Simulation summary

crystal  symmetry  system  functional  remark  result
cubic strontium fluoride  #225  free holes  r2SCAN + spin-orbit coupling  -  highest power factor over relaxation time (300 K) 57 ×10¹⁰ W/(m K² s); highest power factor over relaxation time (600 K) 69 ×10¹⁰ W/(m K² s); highest power factor over relaxation time (900 K) 70 ×10¹⁰ W/(m K² s)
ZnAlBS4  I-4  holes  r2SCAN + spin-orbit coupling  -  highest power factor over relaxation time (300 K) 24 ×10¹⁰ W/(m K² s); highest power factor over relaxation time (600 K) 46 ×10¹⁰ W/(m K² s); highest power factor over relaxation time (900 K) 52 ×10¹⁰ W/(m K² s)
monoclinic Mo₂Er₂C₃  #12  electron carriers  r2SCAN + spin-orbit coupling  The undoped crystal's own electrons and holes change the coefficient by 10 μV/K or more up to 10²⁰ per cm³ at 300 K, up to 10²¹ at 600 K and up to 10²¹ at 900 K, and the second set's often at heavier doping and lower temperature too. Those values hang on the overlap, and on giving electrons and holes the same relaxation time. r2SCAN can close a real gap  highest power factor over relaxation time (300 K) 3.1 ×10¹⁰ W/(m K² s); highest power factor over relaxation time (600 K) 6.3 ×10¹⁰ W/(m K² s); highest power factor over relaxation time (900 K) 6.7 ×10¹⁰ W/(m K² s)
orthorhombic AuLaSrO₃  #63  free holes  r2SCAN + spin-orbit coupling  -  highest power factor over relaxation time (300 K) 11 ×10¹⁰ W/(m K² s); highest power factor over relaxation time (600 K) 17 ×10¹⁰ W/(m K² s); highest power factor over relaxation time (900 K) 18 ×10¹⁰ W/(m K² s)
monoclinic Ba₆Ge₂NF  #14  electron carriers  r2SCAN + spin-orbit coupling  The undoped crystal's own electrons and holes change the coefficient by 10 μV/K or more up to 10¹⁸ per cm³ at 600 K and up to 10¹⁹ at 900 K, and the second set's often at heavier doping and lower temperature too. Those values hang on the gap, and on giving electrons and holes the same relaxation time. r2SCAN usually makes a gap too narrow. HSE06 gives these bands a gap of 0.78 eV  highest power factor over relaxation time (with a coefficient of at least 100 microvolt per K, 300 K) 3.7 ×10¹⁰ W/(m K² s); highest power factor over relaxation time (with a coefficient of at least 100 microvolt per K, 600 K) 16 ×10¹⁰ W/(m K² s)
orthorhombic RhZrP  #62  free holes  r2SCAN + spin-orbit coupling  The undoped crystal's own electrons and holes change the coefficient by 10 μV/K or more up to 10²¹ per cm³ at 300 K, up to 10²¹ at 600 K and up to 10²¹ at 900 K, and the second set's often at heavier doping and lower temperature too. Those values, of which some even have their sign reversed, hang on the overlap, and on giving electrons and holes the same relaxation time. r2SCAN can close a real gap. HSE06 gives these bands no gap  highest power factor over relaxation time (300 K) 14 ×10¹⁰ W/(m K² s); highest power factor over relaxation time (600 K) 19 ×10¹⁰ W/(m K² s); highest power factor over relaxation time (900 K) 12 ×10¹⁰ W/(m K² s)
In7AlSb8  F-43m  electrons  r2SCAN + spin-orbit coupling  The undoped crystal's own electrons and holes change the coefficient by 10 μV/K or more up to 10¹⁸ per cm³ at 600 K and up to 10¹⁸ at 900 K, and the second set's often at heavier doping and lower temperature too. Those values hang on the gap, and on giving electrons and holes the same relaxation time. r2SCAN usually makes a gap too narrow. HSE06 gives these bands a gap of 0.38 eV  highest power factor over relaxation time (with a coefficient of at least 100 microvolt per K, 300 K) 0.43 ×10¹⁰ W/(m K² s)
BeSiSb2  I-42d  electrons  r2SCAN + spin-orbit coupling  The undoped crystal's own electrons and holes change the coefficient by 10 μV/K or more up to 10¹⁸ per cm³ at 600 K and up to 10¹⁹ at 900 K, and the second set's often at heavier doping and lower temperature too. Those values, of which some even have their sign reversed, hang on the gap, and on giving electrons and holes the same relaxation time. r2SCAN usually makes a gap too narrow. HSE06 gives these bands a gap of 0.73 eV  highest power factor over relaxation time (300 K) 6.0 ×10¹⁰ W/(m K² s); highest power factor over relaxation time (600 K) 25 ×10¹⁰ W/(m K² s); highest power factor over relaxation time (900 K) 57 ×10¹⁰ W/(m K² s)
tetragonal Zr₄O₅N₂  #108  electron carriers  HSE06 + spin-orbit coupling  -  highest power factor over relaxation time (300 K) 3.7 ×10¹⁰ W/(m K² s); highest power factor over relaxation time (600 K) 9.9 ×10¹⁰ W/(m K² s); highest power factor over relaxation time (900 K) 16 ×10¹⁰ W/(m K² s)
PbZrO3  P4mm  electrons  HSE06 + spin-orbit coupling  -  highest power factor over relaxation time (300 K) 2.5 ×10¹⁰ W/(m K² s); highest power factor over relaxation time (600 K) 6.8 ×10¹⁰ W/(m K² s); highest power factor over relaxation time (900 K) 12 ×10¹⁰ W/(m K² s)
CaSeF6  R-3  electrons  HSE06 + spin-orbit coupling  -  highest power factor over relaxation time (300 K) 16 ×10¹⁰ W/(m K² s); highest power factor over relaxation time (600 K) 21 ×10¹⁰ W/(m K² s); highest power factor over relaxation time (900 K) 19 ×10¹⁰ W/(m K² s)
tetragonal ZnCd₂MgTe₄  #82  free holes  HSE06 + spin-orbit coupling  -  highest power factor over relaxation time (300 K) 6.3 ×10¹⁰ W/(m K² s); highest power factor over relaxation time (600 K) 18 ×10¹⁰ W/(m K² s); highest power factor over relaxation time (900 K) 34 ×10¹⁰ W/(m K² s)
SrB4O7  Pmn21  holes  r2SCAN + spin-orbit coupling  The holes are so heavy that they may hop rather than move in bands, which the calculation assumes  highest power factor over relaxation time (300 K) 15 ×10¹⁰ W/(m K² s); highest power factor over relaxation time (600 K) 21 ×10¹⁰ W/(m K² s); highest power factor over relaxation time (900 K) 23 ×10¹⁰ W/(m K² s)
trigonal GeSi₃O₈  #154  free holes  r2SCAN + spin-orbit coupling  The holes are so heavy that they may hop rather than move in bands, which the calculation assumes  highest power factor over relaxation time (300 K) 8.9 ×10¹⁰ W/(m K² s); highest power factor over relaxation time (600 K) 12 ×10¹⁰ W/(m K² s); highest power factor over relaxation time (900 K) 12 ×10¹⁰ W/(m K² s)
beta-BiKSe₂  -  electron carriers  HSE06 + spin-orbit coupling  -  highest power factor over relaxation time (300 K) 3.3 ×10¹⁰ W/(m K² s); highest power factor over relaxation time (600 K) 9.4 ×10¹⁰ W/(m K² s); highest power factor over relaxation time (900 K) 15 ×10¹⁰ W/(m K² s)
trigonal Sr₃TeSe₂  #164  electron carriers  HSE06 + spin-orbit coupling  -  highest power factor over relaxation time (300 K) 10 ×10¹⁰ W/(m K² s); highest power factor over relaxation time (600 K) 28 ×10¹⁰ W/(m K² s); highest power factor over relaxation time (900 K) 50 ×10¹⁰ W/(m K² s)
tetragonal HgAg₂SiS₄  #121  electron carriers  HSE06 + spin-orbit coupling  -  highest power factor over relaxation time (with a coefficient of at least 100 microvolt per K, 600 K) 5.2 ×10¹⁰ W/(m K² s); highest power factor over relaxation time (with a coefficient of at least 100 microvolt per K, 900 K) 11 ×10¹⁰ W/(m K² s)
orthorhombic CuNa₂As  #63  electron carriers  r2SCAN + spin-orbit coupling  The undoped crystal's own electrons and holes change the coefficient by 10 μV/K or more up to 10¹⁸ per cm³ at 900 K, and the second set's often at heavier doping and lower temperature too. Those values hang on the gap, and on giving electrons and holes the same relaxation time. r2SCAN usually makes a gap too narrow. HSE06 gives these bands a gap of 1.27 eV  highest power factor over relaxation time (300 K) 9.4 ×10¹⁰ W/(m K² s); highest power factor over relaxation time (600 K) 32 ×10¹⁰ W/(m K² s); highest power factor over relaxation time (900 K) 58 ×10¹⁰ W/(m K² s)
tetragonal Al₂MgSiN₄  #121  electron carriers  r2SCAN + spin-orbit coupling  -  highest power factor over relaxation time (300 K) 2.7 ×10¹⁰ W/(m K² s); highest power factor over relaxation time (600 K) 9.9 ×10¹⁰ W/(m K² s); highest power factor over relaxation time (900 K) 23 ×10¹⁰ W/(m K² s)
rhombohedral ZrS₂ (zirconium(IV) sulfide)  #166  free holes  r2SCAN + spin-orbit coupling  The undoped crystal's own electrons and holes change the coefficient by 10 μV/K or more up to 10¹⁸ per cm³ at 900 K, and the second set's often at heavier doping and lower temperature too. Those values hang on the gap, and on giving electrons and holes the same relaxation time. r2SCAN usually makes a gap too narrow. HSE06 gives these bands a gap of 1.58 eV  highest power factor over relaxation time (300 K) 14 ×10¹⁰ W/(m K² s); highest power factor over relaxation time (600 K) 33 ×10¹⁰ W/(m K² s); highest power factor over relaxation time (900 K) 61 ×10¹⁰ W/(m K² s)
CuAu-ordered copper indium telluride  -  electron carriers  r2SCAN + spin-orbit coupling  The undoped crystal's own electrons and holes change the coefficient by 10 μV/K or more up to 10¹⁹ per cm³ at 600 K and up to 10¹⁹ at 900 K, and the second set's often at heavier doping and lower temperature too. Those values hang on the gap, and on giving electrons and holes the same relaxation time. r2SCAN usually makes a gap too narrow. HSE06 gives these bands a gap of 0.63 eV  highest power factor over relaxation time (with a coefficient of at least 100 microvolt per K, 600 K) 12 ×10¹⁰ W/(m K² s); highest power factor over relaxation time (with a coefficient of at least 100 microvolt per K, 900 K) 24 ×10¹⁰ W/(m K² s)
orthorhombic LaOSe  #64  free holes  HSE06 + spin-orbit coupling  -  highest power factor over relaxation time (300 K) 8.4 ×10¹⁰ W/(m K² s); highest power factor over relaxation time (600 K) 17 ×10¹⁰ W/(m K² s); highest power factor over relaxation time (900 K) 25 ×10¹⁰ W/(m K² s)
hexagonal CuCaP  #194  free holes  HSE06 + spin-orbit coupling  -  highest power factor over relaxation time (300 K) 5.1 ×10¹⁰ W/(m K² s); highest power factor over relaxation time (600 K) 15 ×10¹⁰ W/(m K² s); highest power factor over relaxation time (900 K) 27 ×10¹⁰ W/(m K² s)
trigonal Cd₂CaSb₂  #164  electron carriers  HSE06 + spin-orbit coupling  -  highest power factor over relaxation time (300 K) 16 ×10¹⁰ W/(m K² s); highest power factor over relaxation time (600 K) 42 ×10¹⁰ W/(m K² s); highest power factor over relaxation time (900 K) 70 ×10¹⁰ W/(m K² s)
monoclinic K₂PdF₄ (potassium tetrafluoropalladate(II))  #12  electron carriers  HSE06 + spin-orbit coupling  The electrons are so heavy that they may hop rather than move in bands, which the calculation assumes  highest power factor over relaxation time (300 K) 15 ×10¹⁰ W/(m K² s); highest power factor over relaxation time (600 K) 16 ×10¹⁰ W/(m K² s); highest power factor over relaxation time (900 K) 14 ×10¹⁰ W/(m K² s)
Pt5PbSi  P4/mmm  electrons  HSE06 + spin-orbit coupling  -  highest power factor over relaxation time (300 K) 0.11 ×10¹⁰ W/(m K² s); highest power factor over relaxation time (600 K) 0.87 ×10¹⁰ W/(m K² s); highest power factor over relaxation time (900 K) 2.8 ×10¹⁰ W/(m K² s)
Sr5Ca3Si4  Pm  electrons  HSE06 + spin-orbit coupling  -  highest power factor over relaxation time (300 K) 5.1 ×10¹⁰ W/(m K² s); highest power factor over relaxation time (600 K) 17 ×10¹⁰ W/(m K² s); highest power factor over relaxation time (900 K) 30 ×10¹⁰ W/(m K² s)
HfS3  Cmcm  holes  r2SCAN + spin-orbit coupling  The undoped crystal's own electrons and holes change the coefficient by 10 μV/K or more up to 10¹⁸ per cm³ at 900 K, and the second set's often at heavier doping and lower temperature too. Those values hang on the gap, and on giving electrons and holes the same relaxation time. r2SCAN usually makes a gap too narrow. HSE06 gives these bands a gap of 1.79 eV  highest power factor over relaxation time (with a coefficient of at least 100 microvolt per K, 300 K) 5.6 ×10¹⁰ W/(m K² s)
monoclinic C₆H₄N₁₀S₂Zn  #15  electron carriers  r2SCAN + spin-orbit coupling  The undoped crystal's own electrons and holes change the coefficient by 10 μV/K or more up to 10¹⁸ per cm³ at 900 K, and the second set's often at heavier doping and lower temperature too. Those values hang on the gap, and on giving electrons and holes the same relaxation time. r2SCAN usually makes a gap too narrow. HSE06 gives these bands a gap of 2.39 eV  highest power factor over relaxation time (300 K) 4.3 ×10¹⁰ W/(m K² s); highest power factor over relaxation time (600 K) 5.1 ×10¹⁰ W/(m K² s); highest power factor over relaxation time (900 K) 4.3 ×10¹⁰ W/(m K² s)
cesium bismuth bromide perovskite  -  free holes  r2SCAN + spin-orbit coupling  -  highest power factor over relaxation time (300 K) 9.5 ×10¹⁰ W/(m K² s); highest power factor over relaxation time (600 K) 15 ×10¹⁰ W/(m K² s); highest power factor over relaxation time (900 K) 15 ×10¹⁰ W/(m K² s)
TlPt2S3  P-3m1  holes  HSE06 + spin-orbit coupling  -  highest power factor over relaxation time (with a coefficient of at least 100 microvolt per K, 300 K) 20 ×10¹⁰ W/(m K² s)
triclinic LiAlMo₂O₈ (lithium aluminum molybdate)  #2  electron carriers  HSE06 + spin-orbit coupling  The electrons are so heavy that they may hop rather than move in bands, which the calculation assumes  highest power factor over relaxation time (300 K) 5.6 ×10¹⁰ W/(m K² s); highest power factor over relaxation time (600 K) 6.5 ×10¹⁰ W/(m K² s); highest power factor over relaxation time (900 K) 7.4 ×10¹⁰ W/(m K² s)